DFT results

Ag4Te2Se (C2/m); r2SCAN; mean Bader basin volume (Ag) 20.2 Å³; mean Bader basin volume (Te) 31.3 Å³; mean Bader basin volume (Se) 25.9 Å³